DFT results

We ran r2SCAN+rVV10 on Ba6 P1 Pd1 [C2/m] and found that its bulk modulus is 12 GPa.

We ran r2SCAN+rVV10 on Ba2 S2 Sn1 Te2 [P21/m] and found that its bulk modulus is 30 GPa.

When LuVO3 [Pnma] is calculated with r2SCAN+U, the bulk modulus is 204 GPa.

We ran DFT (r2SCAN) on Mg1 Pd6 Sb1 [Fm-3m] and found that its bulk modulus is 157 GPa.

We ran r2SCAN+rVV10 on C16H24CoKO10 [R3] and found that its bulk modulus is 12 GPa.

We ran DFT (r2SCAN) on Cr2Rh2C [R-3m] and found that its bulk modulus is 234 GPa.

We ran DFT (r2SCAN) on Ba2 Nb2 O7 [C2/m] and found that its bulk modulus is 51 GPa.

When Ba1 Sb1 [C2/m] is calculated with PET-OMAD-S (machine-learned potential), the bulk modulus is 30 GPa.